DFT results

We ran PBEsol on Ca2HfZrO6 (P4/mmm) and found that its cell volume is 136.0 Å³, its number of formula units Z is 1 and its volume per atom is 13.60 Å³. When GaN4Sc3 (Pmmm, no. 47) is calculated with r2SCAN+rVV10, the cell volume (8 atoms) is 86.95 Å³. We ran PBE on Au2In3Pd (R3m, no. 160) and found that its conventional cell volume (hexagonal axes) is 414.5 Å³ and its number of formula units Z is 3. We ran r²SCAN on Ga7O28RuSi8 (P1, no. 1) and found that its unit cell volume is 487.5 Å³ and its number of atoms in the cell is 44. When Ba2O6PbW (I4/m, no. 87) is calculated with HSE06, the volume of the conventional unit cell (Z = 2) is 321.0 Å³. When C10H32CoN6O16S2 (P-1, no. 2) is calculated with r2SCAN+U+rVV10, the conventional cell volume (67 atoms) is 582.9 Å³ and the volume per atom is 8.700 Å³. We ran r²SCAN on HfTaC2 (P63/mmc) and found that its conventional cell volume (Z = 2) is 93.84 Å³. We ran r2SCAN+rVV10 on Mg22SnTe24 (P1) and found that its unit-cell volume (Z = 1) is 1581 Å³. We ran r²SCAN on Cu3Au-type MnZn3 and found that its unit cell volume (Z = 1) is 55.28 Å³. When AuBiOSe (R3m) is calculated with MACE-MPA-0 (machine-learned potential), the volume of the unit cell (hexagonal axes) is 267.9 Å³ and the number of atoms in the cell is 12. When MgSe4Zn3 (Pm, no. 6) is calculated with PBEsol+U, the cell volume V is 183.9 Å³, the number of formula units Z is 1 and the volume per atom is 22.99 Å³. We ran r²SCAN on AlAsGa2Sb2 (Imm2, no. 44) and found that its conventional cell volume (12 atoms) is 322.0 Å³ and its volume per atom is 26.84 Å³. We ran LDA on As2MgSi (Pna21, no. 33) and found that its cell volume is 367.8 Å³, its number of formula units Z is 4 and its volume per atom is 22.99 Å³. When AgI3Li2 (Cmc21, no. 36) is calculated with HSE06, the unit cell volume is 812.9 Å³ and the number of atoms in the cell is 24. We ran PBEsol on In3S4 (Fd-3m, no. 227) and found that its unit cell volume is 1324 Å³ and its number of atoms in the cell is 56. When Ti2Sn (P63/mmc) is calculated with r²SCAN, the conventional cell volume (6 atoms) is 108.9 Å³.